Computed values

| compound | space group | method | unit cell volume (Z = 1) [Å³] | volume per atom [Å³] |
|---|---|---|---|---|
| monoclinic Na2YScS4 | P2/m | MACE-MPA-0 (machine-learned potential) | 175.1 | 21.89 |